monoclinic HgZr(AsO₄)₂ in C2/m, No. 12; HSE; theoretical least direct gap 4.96 eV; theoretical band gap with spin-orbit coupling 4.71 eV; theoretical least direct gap with spin-orbit coupling 4.97 eV
MnₓHf₁₋ₓCoGe (x = 0.25) in Pnma, No. 62, disordered solid solution; r²SCAN; mean sizes of spin moments in atomic spheres (Mn) 3.84 μB; mean sizes of spin moments in atomic spheres (Co) 0.93 μB
SrMg2TeO6 in R-3; HSE; theoretical smallest direct gap 5.327 eV
monoclinic LiGaW₂O₈ in P2/c, No. 13, N at the O position (N_O), site 4g at 0.39 0.12 0.91; r2SCAN with HSE06 band edges (remark: further charges may be stable); transition level above valence band (+3/+2) 1.26 eV; transition level below conduction band (+3/+2) 3.43 eV; transition level above valence band (+2/0) 1.67 eV; transition level below conduction band (+2/0) 3.01 eV; transition level above valence band (0/-1) 2.01 eV; transition level below conduction band (0/-1) 2.67 eV
orthorhombic YCo₂AlC(100) surface in Cmcm, No. 63, 3.8 Å film; LDA (remark: doubtful); density of states within about 0.2 eV of the Fermi level 0.916 states/eV per atom
Li2CuW2O8 in P-1; r²SCAN; elastic constant (C45) 2.6 GPa; elastic constant (C46) -13.5 GPa; elastic constant (C56) 8.9 GPa
tetragonal Zr₃TiZn₄ in P4/mmm, No. 123; r²SCAN; shear modulus 53.2 GPa; Young's modulus 138 GPa; Poisson ratio 0.30; density 6.89 g/cm³; hydrostatic bulk modulus 113 GPa; universal anisotropy index 1.7
Pm3̄m LaPd₃(100) grown on I4̄ Zr₃Te(100); r2SCAN+rVV10; work of separation 3.55 J/m²; shortest distance across 2.64 Å; contact potential 1.64 eV
CNAS (Ca₃Al₃NbSi₂O₁₄); r²SCAN; bulk modulus 113 GPa
W3Mo3Al2 in Pmm2; MACE-MPA-0 (machine-learned potential); lowest optical phonon at the zone centre (negative if imaginary) 104.5 cm⁻¹
TbPO4 in I41/amd, C on O's site; r2SCAN with HSE06 band edges (remark: further charges may be stable); emission width at 300 K (hole capture at charge -1) 0.73 eV
pyrite-type stannic oxide in Pa3̄, No. 205, -0.5% uniaxial strain along [111]; rigid-ion Morse (force field); lowest optical phonon at the zone centre (negative if imaginary) 127.1 cm⁻¹